{"formula": "2H-silver aluminium oxide", "case": "p-type carriers", "xc": "PBEsol on HSE06 bands", "m*_DOS (all valleys, 300 K) [m0]": 17, "effective density of states (300 K) [×10¹⁹ per cm³]": 180, "calculated Seebeck coefficient S at 300 K and 1 × 10¹⁸ cm⁻³ [μV K⁻¹]": 770, "PF_max (model, 300 K) [μW/(cm K²)]": 30, "optical permittivity ε_opt": 5.10, "static dielectric constant": 9.7}
{"formula": "Al9Ru2Ca", "sg": "P6/mmm", "xc": "r2SCAN", "remark": "metallic, and in good metals electrons carry most of the heat", "K/μ": 1.32, "speed of sound (longitudinal) [km s⁻¹]": 6.81, "shear wave velocity [km s⁻¹]": 4.18, "average elastic wave velocity vm [km s⁻¹]": 4.62, "Debye characteristic temperature [K]": 534, "minimum lattice thermal conductivity κ_min [W m⁻¹ K⁻¹]": 1.3}
{"formula": "RhZr2Y", "sg": "P4mm", "xc": "r2SCAN", "on-site magnetic moment m_Y [μ_B]": 0.17}
{"formula": "Ni2BaGe2", "sg": "I4/mmm", "xc": "r2SCAN", "formation energy per atom [eV atom⁻¹]": -0.5}
{"formula": "PrYNBr3", "sg": "C2/m", "xc": "HSE06", "remark": "4f levels left out", "theoretical direct gap Eg^dir [eV]": 3.41}
{"formula": "RbTlMoBr6", "sg": "P-31c", "xc": "HSE06", "theoretical Eg [eV]": 1.1}
{"formula": "Pd9AgAl2", "sg": "P4/mmm", "xc": "r2SCAN", "product of resistivity and electron mean free path along the least favourable axis [×10⁻¹⁶ Ω m²]": 12.9}
{"formula": "LiZn(111) (Fd-3m)/ZrO2(101) (P42/nmc) interface", "xc": "r²SCAN+rVV10", "shortest distance across the interface [Å]": 1.82, "interface dipole [eV]": -0.899}
{"formula": "F-43m SiGe(110) on F-43m GaP(110)", "xc": "r²SCAN+rVV10 with dielectric-dependent hybrid r²SCAN band edges", "remark": "not checked against measurements", "valence band offset ΔEv (positive if lower in GaP) [eV]": 0.95}
{"formula": "La2ScTaO7", "sg": "Imma", "case": "at 300 K", "xc": "r2SCAN", "frequency at which the normalised accumulated lattice thermal conductivity reaches 50% [cm^-1]": 71, "frequency at which the normalised accumulated lattice thermal conductivity reaches 90% [cm^-1]": 320}
{"formula": "Sn4Ag2Ba3", "sg": "C2/m", "xc": "r2SCAN", "minimum silver–tin bond distance d_min [Å]": 2.73, "minimum barium–tin bond distance d_min [Å]": 3.71}
{"formula": "Fm-3m VN(100) on Fd-3m Ge(100)", "xc": "r²SCAN+rVV10 with HSE06 band edges", "remark": "this method failed a lab check: a barrier's change between two metals on one substrate", "n-type barrier height [eV]": 0.77, "p-type barrier height [eV]": -0.10}